We ran r2SCAN meta-GGA on monoclinic Mg5NiO6 (C2/m, No. 12) and found that its cell volume V is 221.6 Å³, its number of formula units Z is 2 and its volume per atom is 9.235 Å³. We ran DFT (PBEsol) on tetragonal Ag2LiSbS4 (I-42m, No. 121) and found that its cell volume V is 366.3 Å³ and its number of formula units Z is 2. We ran r2SCAN+D3(BJ) on monoclinic Sn2S3 (C2/m, No. 12) and found that its cell volume V (10 atoms) is 230.4 Å³ and its volume per atom is 23.04 Å³. When trigonal Li23Zr12N23 (P31m, No. 157) is calculated with r2SCAN meta-GGA, the unit cell volume is 606.1 Å³ and the number of atoms in the cell is 58. We ran r2SCAN meta-GGA on trigonal BaZnO2 (P3_121, No. 152) and found that its unit cell volume is 201.5 Å³ and its number of atoms in the cell is 12. We ran r2SCAN meta-GGA on hexagonal LuYMoFe3 (P6_3mc, No. 186) and found that its unit cell volume (Z = 2) is 204.1 Å³. When orthorhombic CaAuAg (Imma, No. 74) is calculated with r2SCAN+rVV10, the conventional cell volume (Z = 4) is 253.6 Å³. When rhombohedral NaSn4Se8 (R-3m, No. 166) is calculated with r2SCAN+rVV10, the conventional cell volume (hexagonal axes) is 1078 Å³, the number of formula units Z is 3 and the volume per atom is 27.64 Å³. We ran MACE-MPA-0 (machine-learned potential) on monoclinic InGaAl2N4 (Pm, No. 6) and found that its cell volume V is 96.94 Å³ and its number of atoms in the cell is 8. We ran MACE-MPA-0 (machine-learned potential) on trigonal Zr6ON (P312, No. 149) and found that its cell volume V is 291.2 Å³ and its number of atoms in the cell is 16. When Cu2CdGeSe2S2 (C2) is calculated with r2SCAN+rVV10, the conventional cell volume is 337.1 Å³ and the number of atoms in the cell is 16. When trigonal Na2Ba4C12H7 (P-3m1, No. 164) is calculated with r2SCAN+rVV10, the volume of the conventional unit cell is 354.8 Å³ and the number of formula units Z is 1.